Computed values

Compound	Space group	System	Method	Remark	Result
orthorhombic Zr3N (100)	Pnma, no. 62	-	r2SCAN	-	E_surf 2.16 J/m2
ScIrBi	F-43m	-	LDA	-	theoretical electronic band gap 0.00 eV
rhombohedral Mg2Ir3P	R-3m, no. 166	-	r2SCAN	-	DOS at the Fermi level 0.39 per eV per atom
monoclinic germanium monophosphide	C2/m, no. 12	electrons in the conduction band	r2SCAN + spin-orbit coupling	The undoped crystal's own electrons and holes change the coefficient by 10 μV/K or more up to 10¹⁹ per cm³ at 900 K, and the second set's often at heavier doping and lower temperature too. Those values hang on the gap, and on giving electrons and holes the same relaxation time. r2SCAN usually makes a gap too narrow. HSE06 gives these bands a gap of 1.10 eV	S (900 K, doping 1e+18 cm⁻³) -211 μV/K; S (900 K, doping 1e+19 cm⁻³) -486 μV/K; S (900 K, doping 1e+20 cm⁻³) -318 μV/K; S (900 K, doping 1e+21 cm⁻³) -157 μV/K
orthorhombic BaYAgSe3 (110)	Cmcm, no. 63	4.0 Å film	HSE06	-	theoretical direct band gap 1.951 eV
monoclinic V3Si2O8	Pc, no. 7	-	r2SCAN+U	-	shortest Si–O distance 1.62 Å; shortest V–O distance 1.96 Å
monoclinic AsSe2	C2, no. 5	-	HSE06 + spin-orbit coupling	-	Seebeck coefficient S of the undoped material at 900 K 242 μV/K
Hf3FePt12	P4/mmm	-	r2SCAN	-	5d-projected local density of states at the Fermi level per eV per hafnium atom 0.059; 3d-projected local density of states at the Fermi level per eV per iron atom 0.28; 5d-projected local density of states at the Fermi level per eV per platinum atom 0.32